Calculated properties

Zn₂Sn₃O₈ [C2/m, #12] was studied in r2SCANh, where its atomic volume equals 12 Å^3/atom.
In3Ga3PSb5 [Pm] (+1.6% uniaxial strain along [001]) was studied in DFT-PBEsol, where its atomic volume equals 30 Å^3/atom.
Lu₆PdIn₂ [P6̄2m, #189] was studied in DFT-r2SCAN, where its atomic volume equals 26 Å^3/atom.
Ti₄SnO₁₀ [Cmmm, #65] was studied in DFT-r2SCAN, where its atomic volume equals 11 Å^3/atom.
Within PET-OMAD-S (machine-learned potential), Ca₃Cd₂ [Immm, #71] is found to have an atomic volume of 30 Å^3/atom.
Ta₂Sn [I4/mmm, #139] was studied in PET-OMAD-S (machine-learned potential), where its atomic volume equals 19 Å^3/atom.
Within DFT-r2SCAN, GaB2As3 [P63mc] is found to have an atomic volume of 17 Å^3/atom.
BaSrC₃ [P1̄, #2] was studied in r2SCAN+rVV10, where its atomic volume equals 19 Å^3/atom.
ScInN₂ [P3m1, #156] (-3% [11̄00] uniaxial strain) was studied in PET-OMat-S (machine-learned potential), where its atomic volume equals 15 Å^3/atom.
La₂CoRh₂Ni [C2/m, #12] (-0.8% [010] uniaxial strain) was studied in DFT-r2SCAN, where its atomic volume equals 17 Å^3/atom.
Rb₂H₂P₂O₆·2H₂O [P2₁/c, #14] was studied in DFT-r2SCAN, where its atomic volume equals 13 Å^3/atom.
Sr₂Rh₃CuBi₄ [P4̄m2, #115] was studied in r2SCAN+rVV10, where its atomic volume equals 24 Å^3/atom.
Within DFT-r2SCAN, BaSnTeO6 [P-31c] is found to have an atomic volume of 16 Å^3/atom.
Zr₈Zn₃CdO₂ [P1, #1] was studied in DFT-PBEsol, where its atomic volume equals 18 Å^3/atom.
La4Y2Ge3Se3 [Cm] was studied in DFT-PBEsol, where its atomic volume equals 27 Å^3/atom.
MgZrIrGa [F4̄3m, #216] was studied in DFT-r2SCAN, where its atomic volume equals 17 Å^3/atom.
CaY₃ [Pmm2, #25] was studied in DFT-PBEsol, where its atomic volume equals 33 Å^3/atom.
Ni3GeTe2 [P63/mmc] was studied in rev-vdW-DF2, where its atomic volume equals 18 Å^3/atom.
Within DFT-r2SCAN, Ca2NiPtP2 [Pmc21] is found to have an atomic volume of 19 Å^3/atom.
Within DFT-HSE06, Sr₂Cu₂O₅ [Pbam, #55] is found to have an atomic volume of 12 Å^3/atom.
Within SevenNet-0 (machine-learned potential), LaHfSbO6 [P312] (+1% biaxial strain in the (11-20) plane) is found to have an atomic volume of 15 Å^3/atom.
Within DFT-r2SCAN, Pd₂CuZn₃ [P3̄m1, #164] is found to have an atomic volume of 14 Å^3/atom.
Ca₂IrPtN [P4/mmm, #123] was studied in DFT-r2SCAN, where its atomic volume equals 19 Å^3/atom.
Within r2SCAN+rVV10, KSbTeSe [P3m1, #156] is found to have an atomic volume of 32 Å^3/atom.